{"formula": "strontium cadmium oxide (Sr2CdO3)", "sg": "Imm2", "case": "+2.4% biaxial (001) strain at constant perpendicular cell length", "xc": "SevenNet-l3i5 (machine-learned potential)", "energy relative to the unstrained cell [meV/atom]": 10.86, "mean in-plane stress, positive in tension [GPa]": 4.164}
{"formula": "V2W3Cr2 intermetallic", "sg": "R-3m", "xc": "r²SCAN", "site moments (V) [μB]": -0.57, "site moments (Cr) [μB]": 0.74}
{"formula": "monolayer GaS stacked on monolayer In2Se3-oct", "xc": "r2SCAN+rVV10 with HSE06 band edges", "electron barrier from the lower sheet into the upper [eV]": 1.80}
{"formula": "HgAg2SiSe4", "sg": "P1", "xc": "r²SCAN", "magnetic moment [μB/atom]": 0.00}
{"formula": "ordered ZrTe0.5Se0.5", "sg": "P4mm", "xc": "r²SCAN", "states at Fermi level with spin-orbit coupling [per eV per atom]": 0.55}
{"formula": "molybdenum manganese arsenide (MoMnAs)", "sg": "F-43m", "xc": "HSE06", "remark": "doubtful: so small a gap may close between the k-points", "calculated band gap [eV]": 0.05}
{"formula": "Ni2ZnAl intermetallic", "sg": "P4/mmm", "xc": "r²SCAN", "phonon energy below which half of the resistivity at 77 K lies [meV]": 13}
{"formula": "C26H34N8NiO6S2", "sg": "P-1", "xc": "r2SCAN+rVV10", "electron mass (at 2° from [110]) [m_e]": 16}